Computed values

Within r²SCAN, the titanium telluride Ti2Te (I4/mmm, #139) is found to have a real part of the dielectric constant at a wavelength of 633 nm of 4.3 and an Im(ε) at 633 nm of 25.
Within r²SCAN, Hf6BP2 (P-62m) is found to have a modulus of rigidity of 106 GPa, a Young's modulus (Y) of 260 GPa, a Poisson's ratio of 0.23, a crystallographic density Dx of 12.3 g/cm³, a modulus of hydrostatic compression of 161 GPa and a universal anisotropic index of 0.11.
Within r2SCAN+rVV10 shifted to the HSE06 gap, Tb5C2Br9 (P2_1/c, #14) is found to have a long-wavelength index of refraction of 2.22, an ε_inf of 4.94, a n(589 nm) of 2.30, a double refraction at long wavelengths of 0.082, a Δn(589 nm) of 0.093 and an energy at which direct absorption first reaches 1 per micrometre of 1.73 eV.
Within r²SCAN, La2AgZn2 intermetallic (P4/mbm, #127) is found to have a ratio of absorption cross-section to particle volume for a small sphere suspended in water at wavelengths of 400 to 700 nm of 24 μm²/μm³ and a ratio of absorption cross-section to particle volume for a small sphere suspended in water at wavelengths of 700 to 1350 nm of 3.8 μm²/μm³.